First-principles data

compound  system  theory  remark  result
fluorite-structured BaF₂ (111)–K (110) interface  -  r2SCAN+rVV10 with HSE06 band edges  -  n-SBH 1.36 eV
MoSe₂ (0001) (P6₃/mmc) covered by Bi₃Se₄ (0001) (R-3m)  -  r2SCAN+rVV10 with HSE06 band edges  this method failed a lab check: a barrier's change between two metals on one substrate  n-SBH 0.821 eV; p-SBH 0.581 eV
KPrS₂ (0001) (R-3m) covered by Al (111) (Fm-3m)  -  r2SCAN+rVV10 with HSE06 band edges  this method failed a lab check: a barrier's change between two metals on one substrate; 4f levels left out  n-SBH 2.77 eV; p-SBH 0.306 eV
Pm-3m NbRh3(100) on Fd-3m Si(100)  -  r2SCAN+rVV10 with HSE06 band edges  this method failed a lab check: a barrier's change between two metals on one substrate  n-SBH 0.667 eV; p-SBH 0.449 eV
B₆P (10-11) (R-3m) covered by PtGe₂ (110) (Pnnm)  -  r2SCAN+rVV10 with HSE06 band edges  this method failed a lab check: a barrier's change between two metals on one substrate  n-SBH 1.84 eV; p-SBH 1.37 eV
AuIn2 on Si(001)  -  r2SCAN with HSE06 band edges  this method failed its lab check  n-SBH 0.67 eV; p-SBH 0.45 eV
P63/mcm Ti5Si3(0001) on C2/c YNbO4(22-1)  -  r2SCAN+rVV10 with HSE06 band edges  this method failed a lab check: a barrier's change between two metals on one substrate  n-SBH 0.999 eV; p-SBH 4.19 eV
RuIn₃ (101) (P4₂/mnm) covered by CoGa (110) (Pm-3m)  -  r2SCAN+rVV10 with HSE06 band edges  this method failed a lab check: a barrier's change between two metals on one substrate  n-SBH 0.28 eV; p-SBH 0.28 eV
WSe₂ (0001) (P6₃/mmc) covered by HfB₂ (10-11) (P6/mmm)  -  r2SCAN+rVV10 with HSE06 band edges  this method failed a lab check: a barrier's change between two metals on one substrate  n-SBH 0.470 eV; p-SBH 0.946 eV
MoN/4H-SiC (0001) Schottky junction  -  r2SCAN with HSE06 band edges  this method failed its lab check  n-SBH 1.56 eV; p-SBH 1.57 eV
La₄Ti₃O₁₂ (0001) (R-3) covered by LaZn₅ (0001) (P6/mmm)  -  r2SCAN+rVV10 with HSE06 band edges  this method failed a lab check: a barrier's change between two metals on one substrate  n-SBH 0.41 eV; p-SBH 4.08 eV
Aem2 Ta3S2(010) on R-3m Sr3V2O8(01-12)  -  r2SCAN+rVV10 with HSE06 band edges  this method failed a lab check: a barrier's change between two metals on one substrate  n-SBH 1.68 eV; p-SBH 3.56 eV
Pb-terminated tetragonal perovskite-structured PbTiO₃ (100)–Ce (111) interface  -  r2SCAN+rVV10 with HSE06 band edges  -  n-SBH 0.70 eV
BaB₂Se₆ (001) (Cmce) covered by ZrSi (010) (Cmcm)  -  r2SCAN+rVV10 with HSE06 band edges  this method failed a lab check: a barrier's change between two metals on one substrate  n-SBH 0.86 eV; p-SBH 1.73 eV
Pm-3m ScPd3(111) on R-3m Cs2O(0001)  -  r2SCAN+rVV10 with HSE06 band edges  this method failed a lab check: a barrier's change between two metals on one substrate  n-SBH 1.66 eV; p-SBH 0.60 eV
β-YF3-structured YF₃ (111)–In (101) interface  -  r2SCAN+rVV10 with HSE06 band edges  -  n-SBH 3.79 eV
C (111) (diamond type)–Os (0001) interface  -  r2SCAN+rVV10 with HSE06 band edges  -  n-SBH 4.13 eV
GaO₂H (100) (Pnma) covered by TaS₂ (0001) (P6₃/mmc)  -  r2SCAN+rVV10 with HSE06 band edges  this method failed a lab check: a barrier's change between two metals on one substrate  n-SBH 2.93 eV; p-SBH 2.59 eV
Fm-3m Pt(111) on Cm ScAl3N4(010) [wurtzite (11-20)]  -  r2SCAN+rVV10 with HSE06 band edges  this method failed a lab check: a barrier's change between two metals on one substrate  n-SBH 2.97 eV; p-SBH 2.07 eV
P4/mbm Hf3Si2(110) on I-42d AgAlSe2(101)  -  r2SCAN+rVV10 with HSE06 band edges  this method failed a lab check: a barrier's change between two metals on one substrate  n-SBH 0.206 eV; p-SBH 2.11 eV
Pt substituting for Ti at the TiN(111)/4H-SiC(0001) interface  impurity sheet density 3.05×10¹⁴ cm⁻²  DFT (r2SCAN)  the cell has a built-in field; a lone dopant may differ; an idealized interface; this method failed its lab check on Si and Ge  n-type Schottky barrier ΦBn 1.25 eV; Schottky barrier height for holes 1.35 eV
SrTe (100) (Fm-3m) covered by PtCoO₂ (0001) (R-3m)  -  r2SCAN+rVV10 with HSE06 band edges  this method failed a lab check: a barrier's change between two metals on one substrate  n-SBH 0.468 eV; p-SBH 1.73 eV
NbO/6H-SiC (000-1) Schottky junction  -  r2SCAN with HSE06 band edges  this method failed its lab check  n-SBH 2.04 eV; p-SBH 0.87 eV
Fm-3m CoSi2(111) on Fm-3m CaO(100)  -  r2SCAN+rVV10 with HSE06 band edges  this method failed a lab check: a barrier's change between two metals on one substrate  n-SBH 1.81 eV; p-SBH 3.50 eV
amorphous Y0.6Zr0.4O1.7 on InGaP2  -  r2SCAN with hybrid band edges  a learned potential made the glass; this method failed its lab check  CBO (Y₀.₆Zr₀.₄O₁.₇ relative to InGaP₂) 1.695 eV; VBO (hole barrier) 2.395 eV
Cu₃PSe₄ (010) (Pmn2₁) covered by PrMg (100) (Pm-3m)  -  r2SCAN+rVV10 with HSE06 band edges  this method failed a lab check: a barrier's change between two metals on one substrate; 4f levels left out  n-SBH 0.535 eV; p-SBH 0.536 eV
Co (0001)/1L-α-In₂Se₃ (octahedral In down) contact  -  r2SCAN+rVV10 with HSE06 band edges  the sheet didn't stay whole; this method failed a lab check: a barrier's change between two contacts, against spectra  n-SBH -0.272 eV; p-SBH 1.81 eV
SiGe (110) (F-43m) covered by LaSe (100) (Fm-3m)  -  r2SCAN+rVV10 with HSE06 band edges  this method failed a lab check: a barrier's change between two metals on one substrate  n-SBH 1.01 eV; p-SBH 0.00 eV
SrSnO₃ (010) (Pnma) covered by Lu (10-10) (P6₃/mmc)  -  r2SCAN+rVV10 with HSE06 band edges  this method failed a lab check: a barrier's change between two metals on one substrate  n-SBH -0.57 eV; p-SBH 4.14 eV
Cu (100)/1L-WSi₂N₄ contact  -  r2SCAN+rVV10 with HSE06 band edges  this method failed a lab check: a barrier's change between two contacts, against spectra  n-SBH 0.691 eV; p-SBH 2.00 eV
HfOs/4H-SiC (0001) Schottky junction  -  r2SCAN with HSE06 band edges  this method failed its lab check  n-SBH 1.88 eV; p-SBH 1.26 eV
GdInO₃ (10-10) (P6₃cm) covered by NdMg₂ (100) (Fd-3m)  -  r2SCAN+rVV10 with HSE06 band edges  this method failed a lab check: a barrier's change between two metals on one substrate; 4f levels left out  n-SBH 0.0279 eV; p-SBH 3.51 eV